Compound  Space group  Case  Method  Remark  Calculated band gap [eV]  measured
β-bismuth sesquioxide  -  -  DD-r²SCANH with spin-orbit coupling  -  2.86  band gap = 2.58 eV (β, indirect)
RbNa2MnBr6  P1  -  r²SCAN+U+rVV10  -  0.34  -
LaRh3Sn2  Imma  -  r2SCAN  -  0.00  -
Rb3U2TiS6  C2/m  -  HSE06  -  0.57  -
ScInW2N6  Pm  -3% biaxial strain in the (100) plane  HSE06  -  2.44  -
Zr3IrCoNiAl3  P-6  (0001)-plane biaxial strain: +2.4%  PBEsol  -  0.00  -
TaAlAg4  F-43m  -  HSE06  -  0.00  -
Y10NiAl3  P63/mmc  -  r2SCAN  -  0.00  -
Sn3Si4Ge7  R3m  -  HSE06  doubtful  0.23  -
KLiPdF6  P312  on the lattice of RbLiPdF6  WC  -  2.30  -
CaLaPdZn2  Imm2  -  HSE06  -  0.00  -
HgAuAsS3  Cc  -  r²SCAN+rVV10  -  1.49  -
GaIrS  Pmn21  -  r2SCAN  -  0.85  -
CaMgAu2Al  I-4m2  -  r2SCAN  -  0.00  -
SnHgS2  P-1  -  HSE06  -  0.00  -
LiTlFeCl5  C2/c  -  HSE06  -  2.69  -
calcium tellurate  P21/c  -  HSE06  -  3.50  -
CaFe0.5Mg0.5Si2O6  C2/c  random solid solution  HSE06  -  3.81  -
Zn2SSe  P3m1  -  HSE06  -  2.43  -
Hg3Te2Cl2  I213  -  B3LYP  -  3.27  band gap = 3.0 eV
Chevrel-phase CeMo6Se8  -  -  r2SCAN  -  0.00  -
SrYBr5  P21/m  -  HSE06  -  4.14  -
CaSrAgGa  F-43m  -  HSE06  -  0.00  -
Ca2CoPdO5  Cmc21  -  HSE06  -  1.37  -
Bi4TeSO12  C222  -  PBEsol+D3  -  1.90  -
VNb7  P4/mmm  -  r2SCAN  -  0.00  -
orthorhombic zinc silicon nitride  -  -  HSE06  -  4.86  -
Ba6SnO8  Fm-3m  constrained to the Sr6SnO8 lattice  HSE06  -  2.78  -
CoGe4  P3121  -  PBEsol  -  0.00  -
hafnium(IV) sulfide  Pbca  -  HSE06  -  2.09  HfS2 (C6): band gap = 1.96 eV (indirect)
Sc3InO  Cmcm  -  r2SCAN  -  0.00  -
PtZnSi  F-43m  -  HSE06  -  0.00  -